First-principles data

Q: What does PET-OMAD-S (machine-learned potential) give for Cd<sub>4</sub>SrBaAs<sub>4</sub> (space group C2/m)?
A: The unit cell volume is 518.9 Å³ and the number of atoms in the cell is 20.

Task: estimate the PBE+D3(BJ) result for BiSnBr (space group P3m1).
Answer: unit cell volume 99.91 Å³ and number of atoms in the cell 3

Q: What does r2SCAN give for Al<sub>5</sub>Co (space group P-3m1)?
A: The unit cell volume (6 atoms) is 87.88 Å³.

Q: What does r2SCAN+rVV10 give for TiCoCsSe<sub>3</sub> (space group P2<sub>1</sub>/m)?
A: The unit cell volume (Z = 2) is 303.1 Å³.

Task: estimate the r2SCAN result for CdHgZn2S4 (space group P-42m).
Answer: unit cell volume 179.5 Å³, number of atoms in the cell 8 and volume per atom 22.43 Å³

Task: estimate the PET-OMat-S (machine-learned potential) result for CuBa<sub>2</sub>LiAs<sub>2</sub> (space group P-6m2).
Answer: unit cell volume 159.2 Å³, number of formula units Z 1 and volume per atom 26.54 Å³

Q: What does r2SCAN give for Th<sub>2</sub>As<sub>2</sub>Se (space group P-3m1)?
A: The unit cell volume is 138.3 Å³ and the number of atoms in the cell is 5.

Q: What does r2SCAN give for Y2SeS2 (space group C2/m)?
A: The unit cell volume (Z = 4) is 538.8 Å³.

Q: What does r2SCAN give for LiTi3N4 (space group I4/mmm)?
A: The unit cell volume is 146.4 Å³, the number of atoms in the cell is 16 and the volume per atom is 9.150 Å³.

Q: What does PBEsol give for CdAlGaSe4 (space group C2)?
A: The unit cell volume (Z = 2) is 353.5 Å³.

Task: estimate the r2SCAN+U result for Co<sub>2</sub>AsO<sub>3</sub>Cl (space group Ama2).
Answer: unit cell volume 542.9 Å³, number of atoms in the cell 28 and volume per atom 19.39 Å³

Q: What does PBEsol give for Sn<sub>2</sub>Mo<sub>3</sub>Hf<sub>3</sub> (space group R32)?
A: The unit cell volume (hexagonal axes) is 440.3 Å³, the number of formula units Z is 3 and the volume per atom is 18.35 Å³.